| Formula | Symmetry | Functional | net magnetization [Bohr magnetons per atom] |
|---|---|---|---|
| SrPb2NpO6 | R3 | r2SCAN | 0.1 |
| MgPt$_{6}$Ru | #12 | r2SCAN | 0.3 |